Computed values

- MgPt7Si2 in I4/mmm: r2SCAN CIE L* 82, redness (a*) -3, CIELAB b* 3, CIELAB chroma C* 4
- Y5Ge4 in Cmce: r2SCAN CIE L* 72, redness (a*) -1, CIELAB b* 4, CIELAB chroma C* 4
- Ti4C2AsTe in P-6m2: r2SCAN CIE L* 72, redness (a*) 0.00, CIELAB b* 2, CIELAB chroma C* 2
- Ba5Mg4Au4 in I4/m: r2SCAN CIE L* 82, redness (a*) 1, CIELAB b* 3, CIELAB chroma C* 3
- Hf4AuAlN2 in P-6m2: r2SCAN CIE L* 76, redness (a*) 2, CIELAB b* -1, CIELAB chroma C* 2
- PdAl4Si in I4_1/amd: r2SCAN CIE L* 83, redness (a*) -2, CIELAB b* -4, CIELAB chroma C* 4
- BaIrZnAl2 in P4/mmm: r2SCAN CIE L* 72, redness (a*) -1, CIELAB b* -2, CIELAB chroma C* 3
- Zr3Ni2Cu4 in P-62m: r2SCAN CIE L* 78, redness (a*) -1, CIELAB b* -3, CIELAB chroma C* 3
- Fe9ZnGe2 in I4/mmm: r2SCAN CIE L* 78, redness (a*) 2, CIELAB b* 2, CIELAB chroma C* 3
- Ca2Pt3CuSi4 in P-4m2: r2SCAN CIE L* 82, redness (a*) 1, CIELAB b* 13, CIELAB chroma C* 13
- PdTi4S8 in C2/m: r2SCAN CIE L* 66, redness (a*) 5, CIELAB b* 4, CIELAB chroma C* 6
- GeS in Amm2: r2SCAN+rVV10 CIE L* 71, redness (a*) 1, CIELAB b* -3, CIELAB chroma C* 3
- PaCo5P2 in Immm: r2SCAN CIE L* 81, redness (a*) -2, CIELAB b* 5, CIELAB chroma C* 5
- Ca2MgNi4P3 in P-4m2: r2SCAN CIE L* 75, redness (a*) 1, CIELAB b* 13, CIELAB chroma C* 13
- Au in Im-3m: r2SCAN CIE L* 88, redness (a*) 3, CIELAB b* 19, CIELAB chroma C* 19
- LaOTeS2 in P4/nmm: r2SCAN CIE L* 79, redness (a*) 3, CIELAB b* 8, CIELAB chroma C* 8